Computed values

We ran GGA-PBE on NaB2F7 (C2, #5) and found that its net magnetization is 0.0 μB/atom.
When Co2(PO4)F (P-1, #2) is calculated with r²SCAN+U, the cell volume per atom is 12 A^3/atom.